Computed values

orthorhombic HgNa$_{2}$Sb$_{2}$Sr [Pmn2$_{1}$] by r2SCAN+rVV10 => volume 29.1 Å³ per atom